crystal & space group & system & theory & remark & result \\
\hline
wurtzite BP & - & O$_{P}$ & r²SCAN with HSE06 band edges & - & unpaired electrons (charge +1) 0.00; unpaired electrons (charge 0) 1; unpaired electrons (charge -1) 0.00 \\
orthorhombic BaNiO2 & Cmcm & - & HSE06, with r²SCAN's spin-orbit correction & - & computed band gap in the cell 2.68 eV \\
Sb$_{3}$Te$_{2}$S$_{2}$ & C2/m & - & r²SCAN+rVV10 & - & states at the Fermi level 0.24 per eV per atom \\
Ni$_{6}$OF$_{11}$ & P1 & - & r²SCAN+U & - & mean Bader basin volume (Ni) 8.7 Å³; mean Bader basin volume (O) 12.5 Å³; mean Bader basin volume (F) 12.3 Å³ \\
ordered Ba$_{0.2}$Sr$_{0.8}$FeO$_{3}$ & P4/mmm & T = 300 K & r²SCAN+U & - & frequency below which heat is carried in 100 nm grains (50%) 113 cm-1; frequency below which heat is carried in 100 nm grains (90%) 363 cm-1 \\
LaMn$_{2}$Si$_{2}$ (lanthanum manganese silicide) & I4/mmm & - & r²SCAN + SOC & - & magnetic anisotropy constant 0.50 MJ/m³; magnetic anisotropy energy 0.14 meV per magnetic atom \\
Cr$_{2}$GeC MAX phase & - & - & r2SCAN & With all its spins parallel, the crystal lies 52 meV per spin above this order in r2SCAN, which is far more than in the model. So its spins don't follow the model, and none of these values can be relied on & Curie Weiss temperature 1100 K \\
Mg$_{2}$TaN$_{3}$ (magnesium tantalum nitride) & Cmc2$_{1}$ & - & r2SCAN & - & volume 13.2 Å³/atom \\